Compound & Symmetry & Functional & Volume of the conventional unit cell [Å³] & Number of atoms in the cell & Volume per atom [Å³] \\
\hline
BaCaS2 & P63/mmc & DFT (PBEsol) & 212.2 & 8 & 26.53 \\